DFT results

Calculations on lanthanum copper aluminum oxide (La4CuAl3O12) in P-1 with DFT (r2SCAN) yield a unit cell volume of 222.2 Å³, a number of formula units Z of 1 and a volume per atom of 11.11 Å³.

Calculations on SrYSe2F in P4/nmm with DFT (PBEsol) yield a unit-cell volume of 234.9 Å³ and a number of atoms in the cell of 10.

Calculations on indium gallium antimonide (InGaSb2) in Cm with PET-OMat-S (machine-learned potential) yield a unit cell volume of 266.6 Å³ and a number of formula units Z of 2.

With DFT (PBEsol), we obtain for yttrium lutetium tungsten nitride (YLu3W4N12) in C2 a unit cell volume of 587.6 Å³ and a number of formula units Z of 2.